Within DFT-r2SCAN, MnNi₁₂Pt₃ (P4/mmm, no. 123) is found to have a volume of the unit cell (Z = 1) of 187.7 Å³.
Ag₂SSeSnTe (Cc, no. 9) was studied in DFT-PBEsol, where its unit cell volume (Z = 4) equals 655.9 Å³.
PtIn3 (I4/mmm) was studied in OFR2, where its volume of the conventional unit cell (Z = 2) equals 164.2 Å³ and its volume per atom equals 20.53 Å³.
wurtzite magnesium telluride was studied in DFT-PBE, where its unit cell volume equals 138.1 Å³ and its number of formula units Z equals 2.
Within DFT-HSE06, AgCdGaSe₃ (Cc, no. 9) is found to have a unit cell volume of 634.4 Å³ and a number of formula units Z of 4.
Within r²SCAN+rVV10, MnCrAl2O4Cl4 (Fmm2) is found to have a unit-cell volume (48 atoms) of 735.9 Å³.
Within r²SCAN+D3(BJ), GaS₂ (P-1, no. 2) is found to have a unit cell volume of 132.7 Å³, a number of atoms in the cell of 6 and a volume per atom of 22.11 Å³.
NaCaLaBr6 (P3) was studied in DFT-PBEsol, where its conventional cell volume equals 244.2 Å³ and its number of formula units Z equals 1.